| compound | symmetry | theory | result |
|---|---|---|---|
| monoclinic Au8 Ga3 La3 | C2/m | r2SCAN | second-order elastic constant C46 -5.3 GPa |
| YCuNiS4 | Cm | r2SCAN+rVV10 | computed band-gap energy 0.00 eV |